Simulation summary

compound	symmetry	case	functional	remark	net spin moment [μB per atom]
Y5Pu3Se8	#166	-	DFT (r2SCAN)	the magnetic order is undecided	1.1
FeCo6	#139	-	DFT (r2SCAN)	-	2.0
Ca2PO3N	#62	-	DFT (r2SCAN)	-	0.0
Zr2TiGa2	#71	-	DFT (r2SCAN)	-	0.0
GaGe3N5	#6	-	DFT (r2SCAN)	-	0.0
Pr2Zr3O8Cl2	#60	-	DFT (r2SCAN)	4f moments left out	0.0
Sr2La2CuMnO8	#12	-	r²SCAN+U	-	0.0
BaNp2F8	C2/m	-	DFT (r2SCAN)	-	0.0
CaSc2SiS2	#63	-	DFT (r2SCAN)	-	0.0
CuBe2AlTe4	#31	-	HSE06+D3	-	0.0
FeF3	#176	-	r²SCAN+U	-	0.4
Ba2FeCuO4	#12	at 4.5 GPa	DFT (PBEsol)	-	0.0